Mg₂AsF [Pmmn] by DFT (r2SCAN) → magnetic moment 0.00 μB/formula unit